Simulation summary

An Ag-site vacancy in tetragonal GaAgSiS$_{4}$ (No. 82) was studied in r2SCAN with HSE06 band edges (remark: further charges may be stable), where its transition level above valence band (0/-1) equals 0.29 eV and its transition level below conduction band (0/-1) equals 3.27 eV.

Within r²SCAN, orthorhombic Ga$_{3}$Fe$_{4}$Ti (No. 47) (remark: metallic, and in good metals electrons carry most of the heat) is found to have a bulk over shear modulus of 2.36, a longitudinal sound speed of 5.18 km/s, a transverse sound speed of 2.69 km/s, a mean sound speed of 3.01 km/s, a Debye temperature of 378 K and a minimum lattice thermal conductivity of 1.0 W/(m K).

Within r2SCAN+rVV10, the tetragonal SnGa$_{2}$Te (110) surface (No. 122) (half a layer of SnGa2Te termination above SnGa2Te and SnGa2Te, from the bulk band edges) is found to have a surface ionization energy of 4.7 eV.

Within r2SCAN+rVV10 with HSE06 band edges, substitutional Si on the Al site in orthorhombic AlTbSr$_{2}$Se$_{5}$ (No. 36) (growth conditions giving the lowest defect formation energy) is found to have a formation energy with Fermi level at valence band top (charge +1) of -0.88 eV and a formation energy with Fermi level at valence band top (charge -1) of 3.01 eV.

Within r2SCAN+rVV10, the monoclinic Y$_{3}$LaSe$_{6}$ (001) surface (No. 11) (half a layer of Y termination above Se) is found to have a surface energy of 1.0 J/m2.

Hf and Nb on each other's sites in orthorhombic Nb$_{2}$HfC$_{2}$ (No. 71) (charge: 0) was studied in r²SCAN, where its energy to exchange two nearby atoms equals 0.48 eV.

Within HSE, Ge on As's site in CaAs (P-62m) (site 4h at 1/3 2/3 0.22) (remark: further charges may be stable) is found to have a transition level above valence band (+1/0) of 0.08 eV and a transition level below conduction band (+1/0) of 0.31 eV.

In the lab, BeSe (F-43m) shows a smallest direct gap of 5.5 eV (zincblende, direct gap at zone centre). zincblende BeSe (with r2SCAN cell and atomic positions) was studied in G₀W₀@HSE06, where its theoretical least direct gap equals 6.20 eV.

Within r2SCAN+rVV10, F-43m BAs(110) on Fd-3m Ag2MoO4(110) is found to have a work of separation of 1.52 J/m², a shortest distance across of 1.42 Å and an interface dipole of 0.254 eV.

Within r²SCAN, Rh3Ir (I4/mmm) is found to have a unscreened plasma energy of free electrons of 8.87 eV, a least unscreened plasma energy over polarisations of 8.47 eV, a lowest plasmon of 9.21 eV, a plasmonic quality −ε1/ε2 at 633 nm of 0.96, a sunlight absorbed by an opaque piece of 17 % and a daylight through a 10 nm film of 9 %.

Holes in 3R-WSe2 (R3m) was studied in HSE06 + spin-orbit coupling, where its Seebeck coefficient at 900 K (doping 1e+18 per cm³) equals 661 μV/K, its Seebeck coefficient at 900 K (doping 1e+19 per cm³) equals 464 μV/K, its Seebeck coefficient at 900 K (doping 1e+20 per cm³) equals 269 μV/K and its Seebeck coefficient at 900 K (doping 1e+21 per cm³) equals 94 μV/K.

monoclinic KFrF$_{4}$ (No. 15) was studied in r²SCAN, where its electron density of states mass equals 43 m_e, its effective density of conduction states at 300 K equals 7.2e+21 per cm³, its distance to the next conduction band of its spin equals 0.00 eV, its hole mass equals 28 m_e, its hole density of states mass equals 15 m_e and its effective density of valence states at 300 K equals 1.5e+21 per cm³.

Within HSE06 + spin-orbit coupling, electrons in monoclinic GaCd$_{2}$CuS$_{4}$ (No. 8) is found to have a highest power factor over relaxation time (300 K) of 1.7 ×10¹⁰ W/(m K² s), a highest power factor over relaxation time (600 K) of 4.8 ×10¹⁰ W/(m K² s) and a highest power factor over relaxation time (900 K) of 8.9 ×10¹⁰ W/(m K² s).

monoclinic Y$_{6}$GeAs$_{2}$Te$_{3}$ (No. 12) was studied in r2SCAN+rVV10, where its reflectance (450 nm) equals 33 %, its reflectance (550 nm) equals 31 %, its reflectance (633 nm) equals 32 % and its reflectance (650 nm) equals 33 %.

Within r²SCAN, EuCoOSe (P63mc) is found to have a quadrupole coupling size (O) of 1.90 MHz, a highest NQR line (O) of 0.569 MHz, a field gradient Vzz (Se) of -1.90 ×10²¹ V/m² and a field gradient's asymmetry (Se) of 0.00.

cubic HgLi$_{2}$Se (No. 225) was studied in r²SCAN, where its hole mass (harmonic mean over directions) equals 0.107 m_e.

Substitutional P on the Si site in monoclinic HgCu$_{2}$SiTe$_{3}$S (No. 8) (growth conditions giving the lowest defect formation energy) was studied in r2SCAN+rVV10 with HSE06 band edges, where its formation energy with Fermi level in mid gap equals 1.41 eV.

Hf2GeC (P4/mmm) was studied in PET-OMAD-S (machine-learned potential), where its volume equals 16 Å³/atom.

Within HSE, monoclinic TaCo$_{2}$Te$_{3}$ (No. 11) is found to have a theoretical band gap of 0.0 eV.

the hexagonal Mn$_{2}$Ho (10$\bar{1}$2) surface (No. 194) was studied in r²SCAN, where its work function equals 3.3 eV.

Within r²SCAN, monoclinic Pd$_{5}$NiBa$_{3}$ (No. 8) is found to have a volume of 21 Å³/atom.

orthorhombic CuNi$_{14}$Ge (No. 38) was studied in r²SCAN, where its mean Bader basin volume (Ni) equals 10.6 Å³, its mean Bader basin volume (Cu) equals 10.4 Å³ and its mean Bader basin volume (Ge) equals 12.3 Å³.

Within r²SCAN, monoclinic ZnBaSbF$_{7}$ (No. 14) is found to have a quadrupole coupling size (Zn) of 19.5 MHz, a highest NQR line (Zn) of 5.76 MHz, a field gradient Vzz (Sb) of -22.6 ×10²¹ V/m², a field gradient's asymmetry (Sb) of 0.24, a quadrupole coupling size (Sb) of 296 MHz and a highest NQR line (Sb) of 87.9 MHz.

Measurements on SnAg3 (Pmmn) find a superconducting temperature of 1.36 K. tetragonal SnAg$_{3}$ (No. 139) was studied in r²SCAN, where its electron phonon coupling lambda equals 0.44, its three lowest branches share of lambda equals 41 %, its superconducting temperature equals 0.29 K, its superconducting temperature anisotropic equals 0.34 K, its superconducting temperature by McMillan's formula equals 0.34 K and its superconducting temperature by Allen and Dynes formula equals 0.34 K.